Computed values

1. Pd$_{6}$AgAu (P4/mmm): r2SCAN + spin-orbit coupling E$_{MCA}$ 0.0008 meV per magnetic atom, spin part of the magnetisation 0.13 T